First-principles data

A sheet of Bi2S2Se in R-3m (2 layers) was studied in r²SCAN+D4, where its energy of cleavage equals 0.2 J/m^2.
A 2D sheet of Se3 Sn2 in P$\bar{3}$m1, trigonal (2-layer stack) was studied in optB88-vdW, where its energy of cleavage equals 0.4 J/m^2.
Within r²SCAN+D3(BJ), a sheet of SiBiTe3 in R-3 (1 layer) is found to have an energy of cleavage of 0.3 J/m^2.
Within r²SCAN+D3(BJ), a sheet of 2H-MoSSe in P63mc (3 layers) is found to have an energy of cleavage of 0.5 J/m^2.
Within rVV10, a sheet of PbSnSe2 in R3m (2 layers) is found to have an energy of cleavage of 1.2 J/m^2.
A 2D sheet of Ni2 S3 Ta1 in P2$_1$/m, monoclinic (1 ML) was studied in rev-vdW-DF2, where its energy of cleavage equals 0.4 J/m^2.
Within rVV10, a 2D sheet of Co1 I1 Te1 in Pmmn, orthorhombic (1 ML) is found to have an energy of cleavage of 0.4 J/m^2.